Simulation summary

tetragonal ZrNbGa₂Sb₂ [P4mm] | r2SCAN+SOC | volume of the unit cell (Z = 1) 122.9 Å³
epsilon-Co [P4₁32] | SevenNet-l3i5 (machine-learned potential) | volume of the unit cell 223.8 Å³ | number of atoms in the cell 20
monoclinic Pb₂WO₅ [C2/m] | r²SCAN | volume of the unit cell (32 atoms) 564.8 Å³ | volume per atom 17.65 Å³
tetragonal NaCuS [P4/nmm] | GGA-PBEsol | volume of the unit cell 97.98 Å³ | number of atoms in the cell 6 | volume per atom 16.33 Å³
CaSO [Imm2] | HSE | volume of the unit cell (6 atoms) 110.1 Å³ | volume per atom 18.35 Å³
trigonal Sc₂NiAl₃ [P-3m1] | PET-OMat-S (machine-learned potential) | volume of the unit cell 100.7 Å³ | number of atoms in the cell 6
rhombohedral CdGaSbSe [R3m] | r2SCAN+rVV10 | volume of the unit cell (hexagonal axes) 340.9 Å³ | number of formula units Z 3
cubic MgScAuCu [F-43m] | revTPSS | volume of the unit cell (Z = 4) 272.7 Å³
monoclinic Ni₃Cl₅Br [Cm] | LDA | volume of the unit cell 338.2 Å³ | number of atoms in the cell 18
Mg3SbN [Pm-3m] | r²SCAN | volume of the unit cell 82.00 Å³ | number of atoms in the cell 5 | volume per atom 16.40 Å³
hexagonal LiScP [P-62m] | r²SCAN | volume of the unit cell (Z = 3) 143.2 Å³
L12 Ni₃Pt | optB86b-vdW | volume of the unit cell 47.75 Å³ | number of formula units Z 1